[r²SCAN+rVV10] Tl(H2)(SH) in Pmc21: in-plane electron effective mass = 0.46 mₑ, n-type DOS effective mass = 0.86 mₑ, effective density of states at the conduction band edge at 300 K = 2e+19 cm^-3, energy offset of the second conduction band from the first = 0.00 eV, valence-band hole effective mass = 0.99 mₑ, in-plane hole mass = 0.74 mₑ
[r2SCAN meta-GGA] film of amorphous Ge2Sc2O7 on Si (remark: a learned potential made the glass; this method failed its lab check): density of the dielectric = 3.798 g/cm3, insulator's high-frequency relative permittivity ε_∞ = 3.318
[MACE-MPA-0 (machine-learned potential)] SiSn in P63mc, -1.5% biaxial strain in the (0001) plane, other dimensions held: min. optical phonon freq. at Γ (imag. as negative) = 34.62 cm-1
[r2SCAN meta-GGA] MoPdZr2 in P4/mmm: lightness in the CIE L*a*b* color space = 79, a* value = 0.00, yellowness (b*) = 0.00, CIELAB chroma = 0.00
[DFT (PBEsol)] Al4GaN5 in I-4, at p = 2.5 GPa: atomic volume = 11 Å³/atom
[r2SCAN meta-GGA] CuGaMnS3 in Cm: B/G = 2.69, longitudinal speed of sound = 5.28 km s⁻¹, shear sound velocity = 2.63 km s⁻¹, average elastic wave velocity v_m = 2.95 km s⁻¹, Debye temperature (Θ_D) = 327 K, κ_ph,min = 0.81 W/m·K
[r2SCAN meta-GGA] Ca3RhIn3Sn2 in P-62m: calculated electronic band gap E_g with SOC included = 0.00 eV
[r2SCAN meta-GGA] BaIn4 in I4/mmm, (001) surface, ending in Ba over In and, on the other side, ending in In over 2 In: average surface energy of the two slab faces = 0.73 J/m2, half the trace of the mean surface stress tensor (tensile positive) = 0.2 N/m
[r2SCAN meta-GGA] tetragonal Na3PS4: theoretical density = 2.22 g/cm3, decomposition energy ΔE_d (compound minus competing phases) = -46 meV atom⁻¹, cohesive energy = 3.36 eV per atom [expt.: Na3PS4 (cubic, I-43m): density 2.2 g/cm³ (approximate value)]
[HSE06 hybrid DFT] normal spinel Mg2O4Ti: high-frequency relative permittivity = 3.42, refractive index = 1.85, Δn = 0.000, normal-incidence reflectance below the band gap = 0.089, α_e = 7.84 Å³ per formula unit [expt.: refractive index 1.959 (cubic, at 589 nm)]
[HSE06 hybrid DFT] Br6InMgTm in P-31c (remark: 4f levels left out): calculated direct band gap = 3.87 eV
[r²SCAN with HSE06 band edges] Bi4Ge3O12 in I-43d, interstitial Ge: charge-state transition level (+4/+2) referenced to the VBM = 1.93 eV, charge-state transition level (+4/+2) under the CBM = 3.02 eV, charge-state transition level (+2/0) referenced to the VBM = 2.80 eV, charge-state transition level (+2/0) under the CBM = 2.16 eV, charge-state transition level (0/-2) referenced to the VBM = 3.65 eV, charge-state transition level (0/-2) under the CBM = 1.30 eV